r²SCAN predicts that the La-Cu-Ga-Al compound La2Cu3Ga4Al (space group P-4m2) has a bulk modulus of 91 GPa.
r²SCAN+U gives CaFe2O(BO3)2 (space group R32) a bulk modulus of 87 GPa.
PET-OMat-S (machine-learned potential) gives the Cu-In-Sn compound Cu4In3Sn3 (space group P3m1) a bulk modulus of 65 GPa.
r²SCAN predicts that Sc5Au4In (space group P4/mmm) has a bulk modulus of 103 GPa.
r²SCAN gives the Mg-Cr-Pd compound MgCr3Pd12 (space group P4/mmm) a bulk modulus of 161 GPa.
r²SCAN+rVV10 predicts that Zn4Sb2Te3 (space group P21212) has a bulk modulus of 49 GPa.
r²SCAN predicts that the Fe-Pt-Cu compound Fe3Pt4Cu2 (space group C2/m) has a bulk modulus of 206 GPa.
r²SCAN gives Y3Co4Ga2 (space group C2/m) a bulk modulus of 92 GPa.